With r2SCAN+rVV10, we obtain for Ti8Nb in I4/mmm a modulus of rigidity (G) of 31 GPa and an E of 86 GPa.
With r2SCAN, we obtain for LiY2Si2 in P4/mbm a saturation magnetic polarisation J_s of 0.080 T and a spin polarization at E_F of -36 %.
Calculations on Zr6CCl14 in Cmce with r2SCAN yield a formation energy relative to the convex hull of 0.0 meV/atom, a crystal binding energy relative to isolated atoms of 4.93 eV/atom and a ρ_calc of 3.35 g/cm^3.
Calculations on potassium hexafluoroosmate(V) in R-3 with r2SCAN yield a Bader partial charge averaged over K sites of 0.93 e, a Bader partial charge averaged over Os sites of 2.76 e and a Bader partial charge averaged over F sites of -0.62 e.
With r2SCAN, we obtain for Cs3NaSi4 in Cmcm an electron effective mass m* of 0.46 m_0.
Calculations on Na2Ni2PaS4 in C2/m with r2SCAN yield a valence-band separation E_v1 − E_v2 within the VBM spin channel of 0.01 eV.
With r2SCAN, we obtain for Nb2VSe4 in C2/m a heat of formation of -1.1 eV/atom.
Calculations on Nb2Mn3Sn in R-3m with PBEsol yield a V/N of 15 Å³ per atom.
With r2SCAN, we obtain for SrRh6Sn3Si in P-6m2 a perceptual lightness L* of 78, a CIELAB a* (+ red, − green) of 1, a color parameter b* of 3 and a C* of 3.
Calculations on ScHfInN in P-3m1 with PBEsol yield a V/N of 17 Å³ per atom.
Calculations on TiPd2Bi in P4/mmm with r2SCAN (remark: metallic, and in good metals electrons carry most of the heat) yield a B/G ratio of 4.38, a longitudinal elastic wave velocity (v_l) of 3.82 km/s, a shear-wave speed c_s of 1.60 km/s, a v_m of 1.81 km/s, a characteristic Debye temperature Θ of 204 K and an amorphous limit of the lattice thermal conductivity of 0.56 W m⁻¹ K⁻¹.
Calculations on Ba3Bi2(PO4)4 in C2/c with r2SCAN yield a modulus of rigidity (G) of 26.6 GPa, an E of 69.4 GPa, a negative ratio of transverse to axial strain of 0.31, a ρ_calc of 5.43 g/cm^3, a bulk modulus (K) of 55.3 GPa and a Ranganathan–Ostoja-Starzewski anisotropy index of 1.2.
With HSE06+D3(BJ), we obtain for Br substituting for S (site 4 of 6) in ZrSnS3Se in Cm (8.33% Br) a DOS near E_F (about ±0.4 eV) of 0.099 states/eV per atom.
Calculations on Rb2CuAgH4 in Fddd with r2SCAN yield a H 1s electron count per atom (filled states) of 1.5 and a mean energy of the filled hydrogen 1s states measured from the valence band edge of -3.50 eV.
With PET-MAD-S 1.6 (machine-learned potential), we obtain for MgSnAs2 in Cm (remark: without LO-TO splitting) an ω_max(Γ) of 322 cm-1.
With r2SCAN+rVV10 with HSE06 band edges, we obtain for F on Se's site in As2Se3 in P-1 (site 2i at 0.32 0.78 0.89) a transition level ε(+1/−1) measured from the VBM of 0.69 eV and a transition level ε(+1/−1) measured down from the CBM of 1.21 eV.